Simulation summary

| Compound | Symmetry | Method | Result |
|---|---|---|---|
| tin telluride SnTe | Pm-3m, #221 | r2SCAN+rVV10 | unit cell volume (Z = 1) 57.30 Å³ |
| GdTh2As2Te | P63/mmc, #194 | GGA-PBE | unit cell volume (Z = 2) 338.3 Å³; volume per atom 28.19 Å³ |
| indium gallium phosphide InGa2P3 | Imm2, #44 | PET-MAD-S 1.6 (machine-learned potential) | unit cell volume (Z = 2) 263.2 Å³ |
| lithium palladium fluoride Li2PdF5 | P-1, #2 | r²SCAN | unit cell volume 183.8 Å³; number of formula units Z 2; volume per atom 11.49 Å³ |
| intermetallic Pt5Tl | Cmmm, #65 | HSE06 | unit cell volume 193.4 Å³; number of formula units Z 2; volume per atom 16.12 Å³ |
| calcium titanium oxide Ca6TiO8 | Fm-3m, #225 | PBE0 | unit cell volume 835.2 Å³; number of formula units Z 4 |
| calcium nickel germanide Ca3Ni6Ge2 | Im-3m, #229 | r²SCAN | unit cell volume (Z = 4) 695.6 Å³ |
| monoclinic Cu6Sn5 | - | revPBE | unit cell volume 828.1 Å³; number of atoms in the cell 44 |
| intermetallic PtAu2Zn3 | P4/mmm, #123 | r²SCAN | unit cell volume 90.81 Å³; number of formula units Z 1 |
| BiSbSe3 | R3m, #160 | PET-OMat-S+D3(BJ) (machine-learned potential) | unit cell volume (hexagonal axes) 410.7 Å³; number of formula units Z 3 |
| intermetallic Pd2AgAu3 | Fddd, #70 | r²SCAN | unit cell volume (48 atoms) 793.0 Å³; volume per atom 16.52 Å³ |
| ruthenium silicide RuSi | Pnma, #62 | r²SCAN | unit cell volume (8 atoms) 107.4 Å³ |
| intermetallic Ti6WIr5 | Cmmm, #65 | PET-OMat-S (machine-learned potential) | unit cell volume 363.9 Å³; number of atoms in the cell 24 |
| tantalum titanium carbide TaTi3C2 | P-3m1, #164 | GAM | unit cell volume (12 atoms) 156.9 Å³ |
| ScCu2Al | Fm-3m | r²SCAN | unit cell volume 233.3 Å³; number of formula units Z 4 |
| gadolinium niobium oxide Gd2Nb2O7 | Fd-3m, #227 | r2SCANh | unit cell volume (Z = 8) 1122 Å³ |